First-principles data

Calculations on Mg2SiGeO6 (space group C2/m, monoclinic) with r²SCAN yield a me* of 0.38 mₑ.